Computed values

| crystal | symmetry | system | theory | remark | result | observed |
|---|---|---|---|---|---|---|
| SrCuAu4Al2 | R-3m | - | r2SCAN | - | reflectance at a wavelength of 450 nm 60 %; reflectance at a wavelength of 550 nm 76 %; reflectance at a wavelength of 633 nm 76 %; reflectance at a wavelength of 650 nm 77 % | - |
| As2CsMg4Sb | P4/mmm | (100) plane strained biaxially by +2% | LDA | - | theoretical energy gap 0.83 eV | - |
| film of InGaP2(100) (P-4m2) [zincblende (110)] on SrSe(100) (Fm-3m) | - | - | r²SCAN+rVV10 | - | work of interfacial separation 0.438 J m⁻²; shortest nearest-neighbour distance across the interface 2.82 angstrom; interface dipole barrier 1.35 eV | - |
| MgGeAs2 | I-42d | - | GW (G₀W₀@HSE06) | - | theoretical minimum vertical band gap 1.876 eV | - |
| AgBr8Mn2Rb | P-3 | - | r²SCAN+U+rVV10 | - | spontaneous magnetization 0.26 T; P(EF) 100 % | - |
| BiCa2CdSb | Cmc21 | - | PBEsol | - | theoretical energy gap 0.00 eV | - |
| Al9CaMn | P63/mmc | - | r2SCAN | - | slope of ln(magnetic moment) vs. ln(volume) 2.61; incompressibility K 73.9 GPa | - |
| H7Mg2Sm | P41212 | (101) slab, terminated by H (out of Mg2H3), with MgH (out of Mg2H3), Mg, half a layer of H and H beneath, from the bulk band edges | r2SCAN | 4f levels left out | surface electron affinity 2.13 eV | - |
| O13Se3Sr2V2 | P21/c | - | r2SCAN | - | mh* (∥ c) 13 m0; effective mass of holes in the b direction 28 m0 | - |
| AlFe9La2 | Cmmm | - | r2SCAN | - | modulus of elasticity in shear 40.4 GPa; Young's modulus 106 GPa; Poisson's coefficient ν 0.31; ρ 7.01 g/cm^3; incompressibility K 89.6 GPa; A^U 1.3 | - |
| RbAlO2 | Fd-3m | holes | r²SCAN+SOC | - | 600 K Seebeck coefficient when doped to 1e+18 carriers per cubic centimeter 814 μV/K; 600 K Seebeck coefficient when doped to 1e+19 carriers per cubic centimeter 616 μV/K; 600 K Seebeck coefficient when doped to 1e+20 carriers per cubic centimeter 417 μV/K; 600 K Seebeck coefficient when doped to 1e+21 carriers per cubic centimeter 218 μV/K | - |
| B-type O3Y2 | - | - | r²SCAN50 | - | theoretical largest Eg near the Fermi energy 8.956 eV; theoretical E_gap (HOMO-LUMO) 8.956 eV | O3Y2 (Ia-3): band gap = 5.5 eV |
| Rb2S4TbY | P2/m | - | r²SCAN+rVV10 | - | E(VB) − E(VB−1) 0.00 eV | - |
| CrO6PuZn | P-31c | - | r2SCAN | - | heat of formation -2.15 eV per atom | - |
| Ag3Ba2Bi4Ca | P-4m2 | - | r²SCAN+rVV10 | - | Ba 5p electron count per atom (filled states) 6.0; occupied Ba 5p band centre relative to EF -14.29 eV; Ag 4d electron count per atom (filled states) 9.9; occupied Ag 4d band centre relative to EF -4.93 eV; Bi 6s electron count per atom (filled states) 1.8; occupied Bi 6s band centre relative to EF -10.97 eV | - |
| K deposited on CdS(0001) | - | - | r2SCAN | - | energy per unit interface area -2.07 J m⁻² | - |
| monolayer PtSe2 on NiTe2 | - | - | r²SCAN+rVV10 | - | ideal work of separation (unrelaxed) 0.317 J m⁻²; interfacial spacing 3.259 angstrom; WF of the contact 4.667 eV; vacuum-level shift ΔE_vac upon sheet adsorption 0.154 eV | - |
| CaP2Sr2 | Cmc21 | - | HSE06 | - | electronic part of the relative permittivity (εel) 6.19; refractive index 2.49; optical birefringence 0.022; R (below Eg) 0.182; clamped-ion polarisability 22.5 Å³ per formula unit | - |
| Mg2RhZn | Cmcm | - | r2SCAN | - | bulk modulus B0 84 GPa | - |
| Ag2F6V | P42/mnm | - | r²SCAN+U | - | maximum spin moment within an atomic sphere 0.79 Bohr magnetons; average spin splitting in the highest 1 eV of occupied states 0.017 eV; splitting between spin-up and spin-down bands averaged over the bottom 1 eV of empty states 0.010 eV; total energy of the lowest non-AM ordering minus that of the lowest AM ordering 0.1 meV per magnetic atom | - |
| AlNTa3 | Cmcm | - | r2SCAN | - | interband part of Im ε(ω) at a photon energy of 0.5 eV 46; interband part of Im ε(ω) at a photon energy of 0.75 eV 37; interband part of Im ε(ω) at a photon energy of 1 eV 26; interband part of Im ε(ω) at a photon energy of 1.25 eV 27; interband part of Im ε(ω) at a photon energy of 1.5 eV 27; interband part of Im ε(ω) at a photon energy of 2 eV 24 | - |
| MgO3Zr | R3c | - | r2SCAN | - | heat of formation -3.39 eV per atom | - |
| BiBrCa4S2 | I4/mmm | - | PBEsol | - | bulk modulus B0 44 GPa | - |
| BaS4Sr3 | P4/mmm | - | PBEsol | - | electron effective mass m* 0.41 m0 | - |